Calculated properties

compound	symmetry	case	theory	remark	result
amorphous Ge36As13Te51	-	-	r2SCAN meta-GGA	a learned potential made the glass	static relative permittivity 23.359
Ag2Cr2RhS6	C2/m	-	r2SCAN meta-GGA	-	resistivity–mean free path product along the worst axis 399 ×10⁻¹⁶ Ω m²; current spin polarisation P 99 %
ordered Mg₀.₅Zn₀.₅Pd₇	P4/mmm	-	r2SCAN meta-GGA	-	density of states at the Fermi level 1.26 per eV per atom
Mg₂NbRh₅B₂	P4/mbm	-	r2SCAN meta-GGA	-	interband ε_2 averaged over 800–2500 nm 31
(NH₄)₂Se₂	Amm2	-	r2SCAN+rVV10	-	m_h* along a 0.62 m_e; c-axis hole effective mass 5.8 m_e; m_h* along b 8.0 m_e
(1 0 0)-oriented Mo₃CoNi₂Si₃ surface	Imm2	3.7 Å thick film	DFT (PBEsol)	-	surface energy 1.94 J m-2
KLiZn₃O₄	Cm	-	r2SCAN meta-GGA	-	density 4.61 g/cm^3; energy above the convex hull of competing phases -6 meV/atom; cohesive energy E_c 3.71 eV atom⁻¹
(2 1 1)-oriented YGa₃ surface	Pm3̄m	-	r2SCAN meta-GGA	-	surface energy 0.69 J m-2
Ba₂IrGaN	P4/mmm	Sr_Ba, sublattice concentration 1/12	PET-MAD-S 1.6 (machine-learned potential)	-	ΔE_sub 0.06 eV
Al₅As₂PSe₃	Pmm2	-	r2SCAN meta-GGA	-	specific heat capacity at constant volume c_V (T = 298 K) 0.435 J g⁻¹ K⁻¹
Cu₂O(SeO₄)	C2/c	-	r2SCAN meta-GGA	-	separation of the two highest valence bands in the VBM spin channel 0.15 eV
C₁₂H₁₈CuN₄O₄	P2₁	-	HSE06 hybrid DFT	-	calculated bandgap energy 3.36 eV
(1 0 0)-oriented Ti₁₁IrO₂₄ surface	C2	on: cation	r2SCAN+U	-	energy of adsorption of CO at a metal or metalloid ion site -0.34 eV; energy of adsorption of H₂O at a metal or metalloid ion site -0.82 eV
Mo₂CuRh	Pmm2	-	PET-OMat-S (machine-learned potential)	-	bulk elastic modulus 222 GPa
Ba₄Nb₃O₁₀	I4/mmm	-	r2SCAN meta-GGA	without LO-TO splitting	highest optical phonon frequency at Γ 546 cm^-1
ordered MgTe₀.₅Se₀.₅	P3m1	-	r2SCAN meta-GGA	-	powder d_eff 2.77 pm/V; largest nonlinear optical coefficient d with fundamental and second harmonic polarised in the same direction 4.16 pm/V; nonlinear optical Miller delta δ_M 0.056 pm/V
Mg2PtO4	Imma	-	r2SCAN meta-GGA	-	energy above the convex hull 11 meV/atom; cohesive energy E_c 4.92 eV atom⁻¹; density 6.60 g/cm^3; formation energy with SOC -2.012 eV atom⁻¹
ScTiSi	P4/nmm	-	HSE06 hybrid DFT	-	volume per atom 18.0 Å³ per atom
Co₂SbTe₂	P6₃/mmc	-	HSE06 hybrid DFT	-	calculated bandgap energy 0.00 eV
amorphous tantalum aluminum hafnium oxide (Ta₀.₃₆Al₀.₃₅Hf₀.₂₉O₂.₀₀₅)	-	-	r2SCAN+rVV10	a learned potential made the glass	harmonic phonon specific heat at 100 K 0.132 J g⁻¹ K⁻¹; harmonic phonon specific heat at 150 K 0.202 J g⁻¹ K⁻¹; harmonic phonon specific heat at 200 K 0.259 J g⁻¹ K⁻¹; harmonic phonon specific heat at 250 K 0.304 J g⁻¹ K⁻¹; harmonic phonon specific heat at 300 K 0.338 J g⁻¹ K⁻¹; harmonic phonon specific heat at 400 K 0.383 J g⁻¹ K⁻¹
BaP	P6̄m2	using the CaP cell parameters	HSE06 hybrid DFT	-	calculated bandgap energy 0.00 eV
Ga₄GeSb₂Se	I4̄2m	at T = 600 K	r2SCAN+rVV10	-	50% thermal conductivity accumulation frequency at 100 nm grain size 52 cm^-1; 90% thermal conductivity accumulation frequency at 100 nm grain size 109 cm^-1
BaHgSnS₄	Ama2	-	the study of doping limits (r2SCAN+rVV10, against HSE06's band edges)	-	p-type doping limit above the VBM 0.94 eV
W₁₁MoO₃₆	Pmmm	-	r2SCAN+rVV10	-	net magnetic moment μ 0.00 Bohr magnetons per atom